compound & space group & theory & result \\
\hline
Fe4SeS5 & C2 & DFT-r2SCAN & unit-cell volume 281.8 Å³; number of formula units Z 2 \\
Ga$_{2}$CS & P$\bar{4}$m2, tetragonal & PET-OMat-S (machine-learned potential) & unit-cell volume (4 atoms) 64.87 Å³ \\
cubic BAs & F-43m & DFT (LDA) & unit-cell volume 107.1 Å³; number of atoms in the cell 8 \\
CdGeS$_{2}$ & I4/mcm, tetragonal & rev-vdW-DF2 & unit-cell volume (Z = 4) 414.7 Å³ \\
MnCrO$_{4}$ & P2/c, monoclinic & r2SCAN+U & unit-cell volume 111.2 Å³; number of atoms in the cell 12 \\
HfZrCo$_{2}$Zn & C2, monoclinic & PET-OMat-S (machine-learned potential) & unit-cell volume (Z = 2) 157.1 Å³ \\
Mg$_{3}$Rh$_{2}$PdIn$_{3}$ & P$\bar{6}$2m, hexagonal & DFT-r2SCAN & unit-cell volume 159.1 Å³; number of formula units Z 1 \\
Li$_{2}$BeGe & P6$_{3}$/mmc, hexagonal & DFT-r2SCAN & unit-cell volume 113.8 Å³; number of formula units Z 2; volume per atom 14.23 Å³ \\